Computed values

Mn2FeO3 (space group I-4m2), temperature: 300 by self-consistent phonons (a learned potential corrected by r2SCAN+U, on DFT's structure as the potential relaxed it when warm) → vibrational entropy at 300 K by SCPH in a potential corrected to r2SCAN+U 140.4 J/(mol K), lowest temperature of dynamical stability (SCPH, r2SCAN+U-corrected MLIP) 0.0 K, anharmonicity measure σ without zero-point motion at room temperature from SCPH with an r2SCAN+U-corrected potential 0.34